crystal	space group	theory	remark	unit cell volume (16 atoms) [Å³]	volume per atom [Å³]
Ga3BP2Sb2	Cm	PBEsol	doubtful: it relaxed to a cell whose proportions differ from the given one's by over 8%	344.3	21.52